First-principles data

1. Ga₄BAs₅ in #160: PET-OMat-S (machine-learned potential) cell volume (hexagonal axes, Z = 3) 653.5 Å³
2. SnSiGe2 in P3m1: GFN1-xTB (tight binding) cell volume (12 atoms) 305.1 Å³, volume per atom 25.42 Å³
3. Ga₃AlMgCdO₈ in #160: DFT (LDA) cell volume (hexagonal axes, 42 atoms) 439.8 Å³, volume per atom 10.47 Å³
4. Zr3Ir in I-42m: DFT (PBE) cell volume 666.9 Å³, number of formula units Z 8
5. SnVGe in #153: hybrid DFT (HSE06) cell volume (9 atoms) 153.0 Å³, volume per atom 17.00 Å³
6. BiAl₄Sb₃ in #31: r2SCAN+rVV10 cell volume 476.6 Å³, number of formula units Z 2
7. In₂HgTe₂ in #164: r2SCAN+rVV10 cell volume (5 atoms) 183.8 Å³
8. PtNi₃Sc₄Sb₄ in #215: DFT (r2SCAN) cell volume 233.8 Å³, number of formula units Z 1
9. Ga₆N₅As in #8: DFT (PBEsol) cell volume (24 atoms) 310.1 Å³
10. cubic SnSrO₃ in #221: DFT (PBEsol) cell volume (Z = 1) 66.69 Å³, volume per atom 13.34 Å³
11. PbSn₂Cs₃Br₉ in #164: vdW-DF-C09 cell volume 572.7 Å³, number of atoms in the cell 15
12. Nb2Mo3 in Fmmm: DFT (PBEsol) (remark: doubtful: it relaxed to a cell whose proportions differ from the given one's by over 8%) cell volume 322.1 Å³, number of atoms in the cell 20, volume per atom 16.10 Å³
13. Mo3Ni in Pm-3m: DFT (PBEsol) cell volume 56.00 Å³, number of formula units Z 1
14. Fe3Sn7 in Im-3m: DFT (r2SCAN) cell volume (Z = 4) 839.6 Å³, volume per atom 20.99 Å³
15. Ag₅PS₄ in #36: DFT (r2SCAN) cell volume 816.0 Å³, number of formula units Z 4, volume per atom 20.40 Å³
16. Al₂Zn₃Te₆ in #146: hybrid DFT (HSE06) cell volume (hexagonal axes, Z = 3) 1011 Å³